First-principles data

h-yttrium manganite [P63cm] by HSE06+D3 => total magnetic moment 1.33 μB per formula unit